(111)-oriented thiospinel NiRh$_2$S$_4$ surface, Rh-terminated, with Ni beneath; r2SCAN meta-GGA; electron work function: 4.4 eV